A substitutional N impurity at the O site (N$_{O}$) in cubic AlO$_{6}$PbSrTa (space group F$\bar{4}$3m) was studied in the study of a defect (r2SCAN, against HSE06's band edges), where its mid-gap defect formation energy in the most favourable chemical-potential limit equals 2.69 eV.
Within the study of a defect (r2SCAN, against HSE06's band edges), a substitutional Mn impurity at the Al site (Mn$_{Al}$) in monoclinic AlO$_{4}$Ta (space group C2/m) is found to have a mid-gap defect formation energy in the most favourable chemical-potential limit of 0.29 eV.
Within the study of a defect (r2SCAN, against HSE06's band edges), Cr on Al's site in GaAlAsP (space group R3m) is found to have a mid-gap defect formation energy in the most favourable chemical-potential limit of 1.63 eV.
A substitutional As impurity at the Te site (As$_{Te}$) in trigonal CdMg$_{4}$Te$_{5}$ (space group P3m1) was studied in the study of a defect (r2SCAN+rVV10, against HSE06's band edges, with one trapped carrier's self-interaction removed), where its mid-gap defect formation energy in the most favourable chemical-potential limit equals 0.46 eV.
An interstitial H atom (H$_{i}$) in monoclinic S$_{2}$Sb (space group C2/m) was studied in the study of a defect (r2SCAN+rVV10, against HSE06's band edges), where its mid-gap defect formation energy in the most favourable chemical-potential limit equals 1.02 eV.
An interstitial F atom (F$_{i}$) in trigonal Bi$_{2}$Mg$_{4}$O$_{9}$ (space group P$\bar{3}$c1) was studied in the study of a defect (r2SCAN, against HSE06's band edges), where its mid-gap defect formation energy in the most favourable chemical-potential limit equals 2.42 eV and its ΔE$_{f}$ of the interstitial (E$_{F}$ at mid-gap, μ of the pure element) equals -0.42 eV.
A substitutional Tl impurity at the Si site (Tl$_{Si}$) in tetragonal CdP$_{4}$Si$_{2}$Zn (space group I$\bar{4}$) was studied in the study of a defect (r2SCAN, against HSE06's band edges), where its mid-gap defect formation energy in the most favourable chemical-potential limit equals 1.14 eV.
A substitutional Sr impurity at the La site (Sr$_{La}$) in tetragonal Ag$_{5}$F$_{8}$La (space group I$\bar{4}$m2) was studied in the study of a defect (r2SCAN, against HSE06's band edges), where its mid-gap defect formation energy in the most favourable chemical-potential limit equals 0.17 eV and its defect formation energy E$_{f}$ (most stable site, E$_{F}$ at mid-gap, growth conditions favoring the defect) equals 0.17 eV.